First-principles data

Within HSE06, Sr$_2$PdCd [No. 123] is found to have a calculated bandgap energy of 0.0 eV. P on the Ga site in luzonite-type In$_{0.25}$Ga$_{0.75}$P was studied in r2SCAN with HSE06 band edges, where its (+2/+1) CTL above the VBM equals 0.94 eV, its (+2/+1) CTL below the CBM equals 1.11 eV, its (+1/0) CTL above the VBM equals 1.20 eV, its (+1/0) CTL below the CBM equals 0.85 eV, its (0/−1) CTL above the VBM equals 1.66 eV and its (0/−1) CTL below the CBM equals 0.38 eV. Zr4Nb2C3Sb3 [C2/c] was studied in r2SCAN, where its Zr 4d projected DOS at the Fermi level (states/eV per Zr atom) equals 0.62, its Nb 4d projected DOS at the Fermi level (states/eV per Nb atom) equals 0.80, its C 2p projected DOS at the Fermi level (states/eV per C atom) equals 0.10, its Sb 5s projected DOS at the Fermi level (states/eV per Sb atom) equals 0.018 and its Sb 5p projected DOS at the Fermi level (states/eV per Sb atom) equals 0.40. CuIrF$_6$ [No. 2] was studied in r2SCAN shifted to the HSE06 gap, where its 589 nm refractive index along an indicatrix axis inclined at 39° to a equals 2.75, its refractive index at 589 nm at 40° to the c axis equals 3.06 and its refractive index n for 589 nm light polarised nearly perpendicular to (010) equals 4.40. Within r2SCAN shifted to the HSE06 gap, UCr2Na2S6 [C2/m] is found to have an index of refraction at 589 nm for light polarized perpendicular to the ab-plane of 2.28, a refractive index along the b axis at 589 nm of 2.75 and a refractive index along the a axis at 589 nm of 2.93. Within G0W0 from r2SCAN (with r2SCAN's spin-orbit coupling added), Ga$_3$SbSe$_3$ [No. 160] is found to have a calculated direct QP gap (G₀W₀+SOC) of 1.15 eV and a calculated minimum direct gap minus fundamental gap from G0W0 with spin-orbit coupling of 0.19 eV. Within r2SCAN, ordered Mg$_{0.5}$Cd$_{0.5}$Se [No. 115] (remark: without LO-TO splitting) is found to have a highest-frequency Γ mode without LO–TO splitting of 314 cm^-1. Within r2SCAN+rVV10 with HSE06 band edges, a vacancy on the Mg sublattice in ordered MgTe$_{0.25}$Se$_{0.5}$S$_{0.25}$ [No. 115] (site 2g at 0 0.5 0.15) is found to have a no. of unpaired electrons for defect charge -1 of 1 and a no. of unpaired electrons for defect charge -2 of 0.00.